Meep, on r2SCAN with the gap of HSE06 predicts that Ag3SnGe3SiP6 in Fmm2 (gap: HSE06, wavelength: 365, period: 100, width: 27, height: 150) has a wire-grid extinction ratio at 365 nm of 58.3 dB and a wire-grid transmittance at 365 nm of 65 %.

Meep, on r2SCAN with the gap of HSE06 gives Ta2Ir2InSb in I-42d, tetragonal a wire-grid extinction ratio at 365 nm of 49.6 dB and a wire-grid transmittance at 365 nm of 57 %.

Meep, on r2SCAN gives CrNi12Si3 in P4/mmm, tetragonal a wire-grid extinction ratio at 365 nm of 23.2 dB and a wire-grid transmittance at 365 nm of 66 %.

Meep, on r2SCAN+rVV10 predicts that BiSc4Te3 in I4/mmm, tetragonal has a wire-grid extinction ratio at 365 nm of 19.5 dB and a wire-grid transmittance at 365 nm of 68 %.